Calculated properties

r2SCAN+rVV10 with HSE06 band edges predicts that 2H-AgAlO2(11-20) on monoclinic Nb2O5(001) has a hole barrier from AgAlO2 into Nb2O5 of 1.37 eV and an electron barrier from Nb2O5 into AgAlO2 of 0.145 eV.
r2SCAN shifted to the HSE06 gap predicts that Ba2NbO3N [#71] has a long-wavelength limit of the optical refractive index n∞ of 2.42, a high-frequency dielectric constant of 5.88, a n at 589 nm of 2.67, an optical birefringence (λ → ∞) of 0.473, a Δn at 589 nm of 1.147 and a lowest photon energy with direct absorption coefficient α_dir ≥ 1 μm⁻¹ of 1.29 eV.
r2SCAN gives Ca2MgIr2In3 [Cm] an imaginary part of the interband dielectric function at 0.5 eV of 72, an imaginary part of the interband dielectric function at 0.75 eV of 47, an imaginary part of the interband dielectric function at 1 eV of 27, an imaginary part of the interband dielectric function at 1.25 eV of 21, an imaginary part of the interband dielectric function at 1.5 eV of 18 and an imaginary part of the interband dielectric function at 2 eV of 14.
r2SCAN gives Lu7AgGe4O20(10-1) [#1] (remark: may be polar) a specific surface energy of 1.12 J m⁻².
r2SCAN predicts that Na2Si2O5 [#14] (for T = 300 K) has a phonon thermal conductivity of 3.8 W/m-K, a lattice thermal conductivity κ_pure of isotopically pure material of 3.8 W/m-K, a lattice thermal conductivity at a grain size of 100 nm of 2.9 W/m-K, a lattice contribution to the thermal diffusivity of 1.7 mm²/s, a heat capacity at constant volume (Cv) of 2.18 MJ/(m³ K) and a heat-capacity-weighted mean anharmonic linewidth relative to frequency (%) of 2.6.
r2SCAN+rVV10 with HSE06 band edges gives Fm-3m BaF2(111) on Fm-3m MgO(100), fit 2 a hole barrier from BaF2 into MgO of -3.52 eV and an electron barrier from MgO into BaF2 of -1.37 eV.
LAK gives LiCa2AgCl6 [R3] (at 1 GPa) (remark: doubtful) a harmonic average of the effective mass of holes over crystal directions of 4.037 mₑ.
r2SCAN predicts that YMnGe [P4/nmm] has a Vzz at the Ge nucleus of 1.96 ×10²¹ V/m², a Ge-site field-gradient asymmetry parameter of 0.00, a modulus of the germanium nuclear quadrupole coupling e²Qq/h of 9.28 MHz and a max. NQR freq. (Ge) of 1.55 MHz.